Calculated properties

* LaMg3Rh4 (P4/mmm, tetragonal): r²SCAN plasma frequency ωp 4.58 eV, root mean square (RMS) electron velocity on the Fermi surface 4.92 ×10⁵ m/s, product of resistivity and mean free path 12.1 ×10⁻¹⁶ Ω m², ħω_p,min 4.32 eV, maximum Drude plasma frequency 4.71 eV, product of resistivity and electron mean free path along the most favourable axis 12.0 ×10⁻¹⁶ Ω m²
* Ba2AsSe3Br (Pnma), Se vacancy, site 8d at 0.21 0.0 0.42, in the growth that favours it most: r²SCAN+rVV10 with HSE06 band edges (remark: further charges may be stable) defect formation energy at the valence band maximum (q = +2) -0.28 eV, defect formation energy at the valence band maximum (q = +1) 0.31 eV, defect formation energy at the valence band maximum (q = 0) 1.24 eV
* La6Ru2Ga (C2/m, monoclinic): r²SCAN mean interband ε″ (800–2500 nm) 41
* ordered Mg0.5Zn0.5O (R3m, rhombohedral), at 4 GPa: r²SCAN-L volume per atom 11.5 A^3/atom
* C20H16ClNO (P-1, triclinic): HSE computed energy band gap 2.67 eV
* Ni10HgAu (C2/m): GGA-PBEsol lattice parameter a 7.225 Å, lattice parameter b 7.215 Å, c-axis lattice parameter 5.669 Å, theoretical density 11.67 g/cm3, mean distance to the closest neighbouring atom 2.465 Å, cell angle beta (conventional cell) 108.6 deg
* SeO4 (C2/c): rVV10+SOC (remark: not the ground state) net spin moment 0.40 μB/atom
* Ga6AsSb5 (P3m1, trigonal): PET-OMAD-S (machine-learned potential) enthalpy of formation -0.14 eV/atom
* Rb2HgTiS4 (Fddd): r²SCAN+rVV10 energy above the hull (EAH) 50 meV/atom, cohesive energy per atom 3.68 eV/atom, theoretical density 3.91 g/cm3, formation energy per atom including spin-orbit coupling -1.231 eV/atom
* scandium carbodiimide (Sc2(CN2)3) (C2/m, monoclinic): r²SCAN shifted to the HSE06 gap direct absorption edge (α = 1 μm⁻¹) 3.31 eV, computed E_onset − Eg 0.41 eV, coefficient of direct absorption for 589 nm light 0.00 per μm, ideal solar cell efficiency for a 0.5 μm thick absorber with direct absorption only 1.9 %
* SrPdH2 (R-3m, rhombohedral): GGA-PBEsol lowest optical-branch frequency at the BZ center (negative for an imaginary mode) 92.18 cm-1
* Sm2EuBeO5 (P2_1/c, monoclinic): r²SCAN shifted to the HSE06 gap refractive index extrapolated to infinite wavelength 2.07, optical dielectric constant 4.28, refractive index at a wavelength of 589 nm 2.15, long-wavelength Δn 0.044, birefringence (λ = 589 nm) 0.048, direct absorption edge (α = 1 μm⁻¹) 2.63 eV
* aluminium sulfide (Al2S3) (R-3c, rhombohedral), at 4 GPa: r²SCAN computed Eg (direct) 3.217 eV; vs experiment: Al2S3 (α, P61) at ambient pressure: band gap = 4.1 eV (300 K)
* TiRhCoPb (R3m): MS1 maximum atom-resolved spin moment 1.649 μB
* Y3Zn4Ga4 (Immm): r²SCAN reflectance at 450 nm 58 %, reflectance at 550 nm 55 %, reflectance at 633 nm 53 %, reflectance at 650 nm 53 %
* Fe2AsSe3 (Pm): r²SCAN number of 3d electrons per iron atom in filled states 6.9, centre of gravity of the occupied Fe 3d states with respect to the Fermi energy -1.78 eV, number of 4s electrons per arsenic atom in filled states 1.7, centre of gravity of the occupied As 4s states with respect to the Fermi energy -11.11 eV, number of 4p electrons per arsenic atom in filled states 3.4, centre of gravity of the occupied As 4p states with respect to the Fermi energy -3.65 eV
* P-6m2 WC(10-10) on Immm LiC(101), fit 3: r²SCAN+rVV10 (remark: this method failed a lab check: work of separation) work of separation W_sep 0.391 J/m^2
* (100) Ta3TiC4 surface (I4/mmm, tetragonal), 11.0 Å film: GGA-PBEsol surface energy σ 1.90 J/m^2
* La2Ni4InAs3 (P-4m2, tetragonal): r²SCAN magnitude of the In quadrupole coupling constant 315 MHz, highest-frequency In NQR line 52.5 MHz
* Ba4Sm2Cu2O9 (P-4n2, tetragonal): HSE (remark: 4f levels left out) computed minimum direct energy gap 3.63 eV
* HfTaSe3Te (P3m1, trigonal): vdW-DF3-opt2 mean density of states in a window of roughly ±0.4 eV centred on EF 0.376 states/eV per atom
* CaPuTe2 (P-3m1, trigonal): r²SCAN+rVV10 net spin moment 1.47 μB/atom
* SrCaAl4 (F-43m): r²SCAN volume per atom 22.4 A^3/atom
* Ba3HfO5 (P4/nmm, tetragonal): r²SCAN net spin moment 0.00 μB/atom